Calculated properties

Formula & Space group & Functional & Result \\
\hline
La3Mg7Zn4 & C2/m & DFT (r2SCAN) & magnetization 0.020 T; spin polarization of the density of states at the Fermi level -13 % \\
Co2PdRhSe6 & R3 & DFT (r2SCAN) & magnetization 0.068 T; spin polarization of the density of states at the Fermi level 71 % \\
strontium bismuth nickel oxide (Sr2BiNiO6) & I4/m, #87 & r2SCAN+U & magnetization 0.090 T \\
Ce2ZrGeN5 & Cmc21 & DFT (r2SCAN) & magnetization 0.014 T; spin polarization of the density of states at the Fermi level 14 % \\
cesium sodium plutonium oxide (Cs4NaPu3O12) & Im-3m, #229 & DFT (r2SCAN) & magnetization 0.10 T \\
calcium copper magnesium fluoride (CaCuMgF6) & P-31c, #163 & DFT (r2SCAN) & magnetization 0.10 T \\
Mn3Ti(PO4)4 & Pm, #6 & r2SCAN+U & magnetization 0.20 T \\
C15 NbCo2 & Fd-3m, #227 & DFT (r2SCAN) & magnetization 1.00 T; spin polarization of the density of states at the Fermi level 4 % \\
intermetallic Ti4Mn3Ga & P4/mmm, #123 & DFT (r2SCAN) & magnetization 0.16 T; spin polarization of the density of states at the Fermi level -51 % \\
m = 8 monophosphate tungsten bronze W4O10(PO4) & - & r2SCAN+U & magnetization 0.043 T; spin polarization of the density of states at the Fermi level 15 % \\
potassium cerium uranium sulfide (K3CeU2S6) & C2/m, #12 & r2SCAN+rVV10 & magnetization 0.25 T \\
cerium nickel uranium oxide (CeNiUO6) & P-31c, #163 & r2SCAN+U & magnetization 0.19 T \\
Ce2BiCuS5 & Pnma & DFT (r2SCAN) & magnetization 0.12 T \\
intermetallic NbFe4Cu & F-43m, #216 & DFT (r2SCAN) & magnetization 1.17 T; spin polarization of the density of states at the Fermi level -61 % \\
intermetallic Sc2Ni3Pd3 & Pmmm, #47 & DFT (r2SCAN) & magnetization 0.10 T; spin polarization of the density of states at the Fermi level -72 % \\
sodium cerium tin chloride (Na2CeSnCl8) & P2/m, #10 & r2SCAN+rVV10 & magnetization 0.053 T; spin polarization of the density of states at the Fermi level 46 % \\